DFT results

At the DFT-r2SCAN level, BaS$_3$O$_9$ (P2$_1$) (remark: signs depend on the cell's orientation) shows a r$_{63}$ of 0.49 pm/V and a r$_{52}$ of -0.47 pm/V.
At the DFT-r2SCAN level, LiInRh4O8 (F-43m) (remark: signs depend on the cell's orientation) shows a r$_{41}$ of -1.47 pm/V.